First-principles data

CrFe3Sb4(10-10) (P-3m1), 10.2 Å film / HSEsol (remark: doubtful: it includes the strain energy of another functional's geometry) / surface energy σ 0.60 J m⁻²
TaCoAs (Pnma) / r2SCAN with spin–orbit coupling / magnetization due to electron spin 0.22 T
CuZn2AlS4 (I-42m), Mg_Cu, in the growth that favours it most / r2SCAN with HSE06 band edges (remark: further charges may be stable) / midgap formation energy 0.50 eV
Hf6PdZn (Pm-3) / r2SCAN+rVV10 / ρ 13.17 g cm⁻³ / energy above the convex hull of competing phases 137 meV atom⁻¹ / cohesive energy of the solid 5.92 eV per atom / DOS at the Fermi level 1.17 per eV per atom
SrLa2YRu (P4/mmm) / r2SCAN / average Bader volume of Sr 28.8 Å^3 / average Bader volume of La 36.3 Å^3 / average Bader volume of Y 36.9 Å^3 / average Bader volume of Ru 40.0 Å^3
BaGa2SiS6 (P1) / r2SCAN / EFG tensor eigenvalue V_zz for Ba 1.66 ×10²¹ V/m² / asymmetry parameter of the electric field gradient at Ba 0.96 / abs(C_Q) for Ba 9.46 MHz / highest ν_NQR(Ba) 5.40 MHz / EFG tensor eigenvalue V_zz for Si 0.61 ×10²¹ V/m² / asymmetry parameter of the electric field gradient at Si 0.26
Ag2CoF4 (Pbca) / r2SCAN+U shifted to the HSE06 gap / calculated absorption onset energy minus bandgap 0.95 eV / photon energy hν at the 10 per micron onset of direct absorption 4.64 eV / α_dir(589 nm) 0.00 per μm / ideal solar cell efficiency for a 0.5 μm thick absorber with direct absorption only 3.5 %
PdCrTiO6 (P42nm), at 600 K / r2SCAN / median phonon MFP for thermal transport 7.9 nm / v_median of heat-carrying phonons 3.8 km/s / median relaxation time of heat-carrying phonons 1.4 ps
NiMnO2F2(0 1 0) (P2/c), top layer 2 F, then Ni / r2SCAN+U / Δz of surface F (positive away from the slab center) -0.03 Å
ZrV2O (Cmmm) / r2SCAN / net spin moment 0.26 μB/atom
YAuGe (P-62m) / r2SCAN / Re ε_r at 633 nm wavelength 9.1 / optical dielectric constant (imaginary part, 633 nm) 21
CaLaGe3 (Fmmm), wavelength: 555, thickness: 200 / PBEsol, from the optical spectrum / free-carrier plasma frequency ω_p 2.08 eV